{"formula": "Y₂GeP", "sg": "Cmcm, No. 63", "xc": "r2SCAN, quasi-harmonic to first order, at constant pressure, with the electrons' part, if any", "C_P (r²SCAN, T = 300 K) [J/(mol K)]": 95.6}
{"formula": "Fe₅₁B₂₆Co₂₃ amorphous alloy", "xc": "r2SCAN", "remark": "a learned potential made the glass", "phonon entropy S_ph (T = 300 K) [k_B per atom]": 2.81, "zero-point energy [meV atom⁻¹]": 52.7}